DFT results

formula, space group, method, remark, result
orthorhombic GaAlN₂, "Pmc2₁, No. 26", PET-OMAD-S (machine-learned potential), -, volume of the unit cell 174.8 Å³; number of formula units Z 4; volume per atom 10.93 Å³
rhombohedral Y(IO₃)₂Cl, "R3̄m, No. 166", r2SCANh, -, "volume of the unit cell (hexagonal axes, 30 atoms) 579.9 Å³"
orthorhombic LaYO₃, "Pnma, No. 62", CHGNet 0.3.0 (machine-learned potential), -, volume of the unit cell 311.6 Å³; number of formula units Z 4
TaNbW6, P4/mmm, r2SCAN, -, volume of the unit cell 130.8 Å³; number of atoms in the cell 8
orthorhombic RuN₂, "Pnnm, No. 58", HSE06, -, volume of the unit cell (Z = 2) 52.82 Å³
orthorhombic Pt₅Tl, "Cmmm, No. 65", BLYP, -, volume of the unit cell 214.2 Å³; number of atoms in the cell 12
Ba4Ru3O10, Cmce, rev-vdW-DF2, -, volume of the unit cell 997.6 Å³; number of atoms in the cell 68
cubic SrCa₃Se₄, "Pm3̄m, No. 221", r2SCAN, -, volume of the unit cell 220.2 Å³; number of formula units Z 1; volume per atom 27.52 Å³
Cu2AlGaSSe3, P1, r2SCAN, -, volume of the unit cell 166.8 Å³; number of formula units Z 1
orthorhombic La₂Co₄Sb₃As, "Amm2, No. 38", r2SCAN, -, volume of the unit cell 393.3 Å³; number of formula units Z 2; volume per atom 19.66 Å³
hexagonal AlBN₂, "P6̄m2, No. 187", rVV10, -, volume of the unit cell (Z = 1) 46.88 Å³
chalcopyrite MgSiAs₂, -, PBEsol, -, volume of the unit cell 374.1 Å³; number of formula units Z 4
Y2ZnGa, P4/mmm, MS2, -, volume of the unit cell (Z = 1) 89.29 Å³; volume per atom 22.32 Å³
monoclinic ZnGa₂S₄, "C2/m, No. 12", BEEF-vdW, -, volume of the unit cell 304.2 Å³; number of formula units Z 2
tetragonal BaPt₂Zn₄, "P4₂/mnm, No. 136", r2SCAN, -, volume of the unit cell 258.9 Å³; number of formula units Z 2
orthorhombic Cs₂NiO₃, "Cmcm, No. 63", r2SCAN, -, volume of the unit cell (24 atoms) 531.8 Å³; volume per atom 22.16 Å³
trigonal Se, P3121, SevenNet-l3i5+D3(BJ) (machine-learned potential), doubtful: it relaxed to a cell whose proportions differ from the given one's by over 8%, volume of the unit cell (3 atoms) 75.98 Å³; volume per atom 25.33 Å³
tetragonal YGe₂NbO₈, "I4̄m2, No. 119", PBEsol, -, volume of the unit cell 284.8 Å³; number of formula units Z 2
hexagonal LaPd₅, "P6/mmm, No. 191", SevenNet-0 (machine-learned potential), -, volume of the unit cell 113.7 Å³; number of formula units Z 1
TiNb5NiPt, Pmm2, r2SCAN, -, volume of the unit cell (8 atoms) 132.5 Å³; volume per atom 16.57 Å³
tetragonal GaAl₄N₂P₃, "I4̄m2, No. 119", HSE06, -, volume of the unit cell 314.5 Å³; number of atoms in the cell 20; volume per atom 15.73 Å³
brucite Mg(OH)2, P-3m1, HSE06, -, volume of the unit cell (5 atoms) 41.25 Å³
hexagonal ScBN₂, "P6̄2m, No. 189", LDA, -, volume of the unit cell (12 atoms) 121.5 Å³
monoclinic ordered IrPTe₀.₅S₀.₅, "P2₁, No. 4", r2SCAN0, -, volume of the unit cell (12 atoms) 199.7 Å³; volume per atom 16.64 Å³
hexagonal SrCuBi, "P6₃/mmc, No. 194", r2SCAN, -, volume of the unit cell 166.1 Å³; number of atoms in the cell 6; volume per atom 27.69 Å³
Pt3Cu4, I4/mmm, MEAM (force field), -, volume of the unit cell 186.1 Å³; number of atoms in the cell 14; volume per atom 13.29 Å³
cubic LiZnP, "F4̄3m, No. 216", PET-OMat-S (machine-learned potential), -, volume of the unit cell 190.1 Å³; number of formula units Z 4
LaRu4Sb12, Im-3, PBE+D3, -, volume of the unit cell 798.7 Å³; number of formula units Z 2
rhombohedral Li₂CuScN₂, "R3̄m, No. 166", PBEsol, -, "volume of the unit cell (hexagonal axes, 18 atoms) 182.5 Å³; volume per atom 10.14 Å³"
hexagonal BeSiAs₂, "P6̄m2, No. 187", rev-vdW-DF2, -, volume of the unit cell (Z = 1) 71.85 Å³; volume per atom 17.96 Å³
trigonal Ta₃Mn₈Ga, "P3m1, No. 156", r2SCAN, -, volume of the unit cell (12 atoms) 164.5 Å³
Bi2Se3, Pnma, LDA, -, volume of the unit cell (Z = 4) 543.5 Å³